crystal & symmetry & method & result \\
\hline
K2Si2O5 & Cc & rev-vdW-DF2 & conventional cell volume 1652 Å³; number of atoms in the cell 108 \\
CuAg$_2$PS$_4$ & P-42$_1$m, no. 113 & HSE06 & conventional cell volume (16 atoms) 326.7 Å³ \\
AlGaHgO$_4$ & R3m, no. 160 & MACE-MPA-0 (machine-learned potential) & conventional cell volume (hexagonal axes, 21 atoms) 248.2 Å³ \\
BiGaPt$_2$Hf$_2$ & P-4m2, no. 115 & HSE06 & conventional cell volume 124.6 Å³; number of atoms in the cell 6; volume per atom 20.76 Å³ \\
PdPtSn8 & C222 & PBEsol & conventional cell volume 470.8 Å³; number of atoms in the cell 20 \\
Ti$_4$Se$_5$ & I4/m, no. 87 & PBEsol & conventional cell volume 323.9 Å³; number of atoms in the cell 18; volume per atom 17.99 Å³ \\
ordered Ba$_{0.5}$Sr$_{0.5}$Ga$_3$Al$_{0.5}$In$_{0.5}$ & Imm2, no. 44 & r²SCAN & conventional cell volume 916.1 Å³; number of atoms in the cell 40; volume per atom 22.90 Å³ \\
PdPtCoRu & Pmmm, no. 47 & PBEsol & conventional cell volume (Z = 1) 53.65 Å³; volume per atom 13.41 Å³ \\
CsO$_3$Cl & R3m, no. 160 & HSE06 & conventional cell volume (hexagonal axes, 15 atoms) 309.7 Å³; volume per atom 20.65 Å³ \\
Cu$_2$GeS$_3$ & Imm2, no. 44 & PBEsol & conventional cell volume (12 atoms) 215.4 Å³ \\
Co$_8$Pd & I4/mmm, no. 139 & EAM (force field) & conventional cell volume 210.1 Å³; number of formula units Z 2 \\
HfLu$_2$H$_2$O$_4$ & Imm2, no. 44 & r²SCAN & conventional cell volume (18 atoms) 203.2 Å³; volume per atom 11.29 Å³ \\